At the r²SCAN level, cubic GaN shows a unit cell volume of 93.59 Å³ and a number of formula units Z of 4.

At the LDA level, CdI2-type FeI2 shows a unit cell volume (3 atoms) of 73.50 Å³.

According to r2SCAN+U, monoclinic MnV2O5 (#9) has a unit cell volume (32 atoms) of 335.7 Å³ and a volume per atom of 10.49 Å³.

At the SevenNet-0 (machine-learned potential) level, orthorhombic La3Rh2In2Ga (#38) shows a unit cell volume (16 atoms) of 407.5 Å³.

At the PET-MAD-S 1.6+D3(BJ) (machine-learned potential) level, FrYS2 (R-3m) shows a unit cell volume (hexagonal axes) of 356.3 Å³ and a number of formula units Z of 3.

At the r²SCAN level, PbBiO2I (Cmcm) shows a unit cell volume of 457.2 Å³, a number of formula units Z of 4 and a volume per atom of 22.86 Å³.

At the r²SCAN level, Ti2GeO (R3m) shows a unit cell volume (hexagonal axes, 12 atoms) of 152.6 Å³ and a volume per atom of 12.71 Å³.

According to r²SCAN, tetragonal VRuIr2 (#123) has a unit cell volume (4 atoms) of 54.72 Å³ and a volume per atom of 13.68 Å³.

At the r2SCAN+U level, corundum-type Co2O3 shows a unit cell volume (hexagonal axes) of 254.7 Å³ and a number of formula units Z of 6.

At the PBEsol level, tetragonal ZrNb2N (#129) shows a unit cell volume of 119.9 Å³ and a number of formula units Z of 2.

At the PBEsol level, orthorhombic Pb2MgSe2Te (#71) shows a unit cell volume of 328.1 Å³ and a number of atoms in the cell of 12.

According to PET-OMat-S (machine-learned potential), orthorhombic TiPtNi2Si8 (#65) has a unit cell volume of 356.1 Å³ and a number of atoms in the cell of 24.

At the r²SCAN level, rhombohedral AuInO2 (#166) shows a unit cell volume (hexagonal axes) of 177.0 Å³ and a number of formula units Z of 3.

According to SOGGA, BeCu2GeS4 (I-4) has a unit cell volume of 265.8 Å³, a number of atoms in the cell of 16 and a volume per atom of 16.61 Å³.

At the LDA level, hexagonal MoTe2 shows a unit cell volume (Z = 2) of 144.4 Å³.

At the B3LYP level, perovskite KZnF3 (Pm-3m) shows a unit cell volume (5 atoms) of 69.25 Å³ and a volume per atom of 13.85 Å³.

According to PBE, orthorhombic Ge4SSeTe2 (#25) has a unit cell volume of 200.0 Å³, a number of formula units Z of 1 and a volume per atom of 25.00 Å³.

At the PBE level, hexagonal Ga2H3P3O9 (#176) shows a unit cell volume (Z = 2) of 420.1 Å³.

At the r2SCAN+rVV10 level, CsInAs (Immm) shows a unit cell volume of 456.5 Å³ and a number of formula units Z of 4.

According to HSE06, monoclinic Ca4Al3GaAs4O4 (#8) has a unit cell volume (32 atoms) of 599.3 Å³ and a volume per atom of 18.73 Å³.

According to PET-MAD-S 1.6 (machine-learned potential), cubic Li3N (#221) has a unit cell volume (Z = 1) of 57.81 Å³.

At the PBEsol level, hexagonal SrPt3Cu2 (#191) shows a unit cell volume (6 atoms) of 102.5 Å³ and a volume per atom of 17.08 Å³.

According to r²SCAN, orthorhombic Ba3Cu2Al9 (#71) has a unit cell volume (28 atoms) of 656.0 Å³.

At the r2SCAN+rVV10 level, tetragonal Ba5O4 (#87) shows a unit cell volume of 430.0 Å³ and a number of atoms in the cell of 18.